DFT results

Compound  Space group  Functional  Remark  E_form [eV per atom]
Si3O5(OH)2  C2  r2SCAN+rVV10  -  -2.5
Y2ThSbO4  P4/mmm  r2SCAN+rVV10  -  -3.5
IrGe3BAs4  #1  r²SCAN  -  -0.2
Au3Rb4H  #229  r2SCAN+rVV10  -  -0.2
thallium(I) orthovanadate (Tl3VO4)  #186  r²SCAN  -  -1.6
TiSiO4  F-43m  r²SCAN  -  -3.1
TiMoN  I-4m2  r²SCAN  -  -0.9
Pb2SbNbO6  #25  GGA-PBE  doubtful: it includes the strain energy of another functional's geometry  -1.6
As3PO2S3  #11  r2SCAN+D4  -  -0.5
AlTi2B  #194  BLYP  -  -0.4
Eu2P2O7  #12  r2SCAN+rVV10  -  -2.9
VYB4  #55  r²SCAN  -  -0.8